According to DFT-HSE06, Zr2IrCo (R-3m) has a net magnetic moment of 0.00 μB/formula unit. According to r2SCAN+rVV10, WSeBr4 (P21, no. 4) has a net magnetic moment of 0.00 μB/formula unit. At the vdW-DF level, VPt2Se4Te2 (C2/m, no. 12) (remark: another spin order may be lower) shows a net magnetic moment of 1.67 μB/formula unit. At the LAK level, CrHfCN (P4/mmm) (remark: another spin order may be lower) shows a net magnetic moment of 2.58 μB/formula unit. At the DFT (LDA) level, Co3Cd2 (P4/mmm) (remark: another spin order may be lower) shows a net magnetic moment of 3.98 μB/formula unit. At the DFT-r2SCAN level, NbCoZn2 (F-43m) shows a net magnetic moment of 0.00 μB/formula unit. At the DFT-r2SCAN level, ZnCdCu2F8 (Cccm) (remark: another spin order may be lower) shows a net magnetic moment of 2.00 μB/formula unit. According to DFT-PBE, Ba2SbH (I-42d, no. 122) has a net magnetic moment of 0.00 μB/formula unit.